First-principles data

Ti2FeIr (space group P4/mmm) by r²SCAN → total spin moment 0.85 μB per formula unit
trigonal W3VSe4Te4 (space group No. 156) by HSE06 (remark: another spin order may be lower) → total spin moment 1.00 μB per formula unit
trigonal GeMoS2Cl4 (space group No. 149) by r2SCAN+rVV10 → total spin moment 0.00 μB per formula unit
tetragonal ScNbO4 (space group No. 119) by HSE06 → total spin moment 0.00 μB per formula unit
cubic BaCa3Pd (space group No. 221) by r²SCAN → total spin moment 0.51 μB per formula unit
cubic GdCo2 (space group No. 227) by r²SCAN → total spin moment 5.11 μB per formula unit
hexagonal KCu2Te2 (space group No. 194) by r²SCAN → total spin moment 0.00 μB per formula unit
monoclinic NaFe11O16 (space group No. 10) by r2SCAN+U (remark: the magnetic order is undecided) → total spin moment 13.00 μB per formula unit
YTeCl (space group P4/nmm) by r2SCAN+rVV10 → total spin moment 0.00 μB per formula unit
TiTaH7As4O18 (space group P1) by r²SCAN → total spin moment 0.00 μB per formula unit
trigonal CdMnS2 (space group No. 156) by PBE (remark: other calculations of this phase find no net moment) → total spin moment 5.0 μB per formula unit
hexagonal SrAuAs (space group No. 194) by r²SCAN → total spin moment 0.00 μB per formula unit
tetragonal NaW2O6 (space group No. 107) by r2SCAN+U (remark: the magnetic order is undecided) → total spin moment 0.6 μB per formula unit
Ti13Nb2Al3Sb9 (space group P63/mcm) by r²SCAN → total spin moment 0.00 μB per formula unit
AlB2-type MnB2 by BLYP (remark: in its own antiferromagnetic order) → total spin moment 0.00 μB per formula unit
KAgF4 (space group I4/mcm) by HSE06 → total spin moment 0.00 μB per formula unit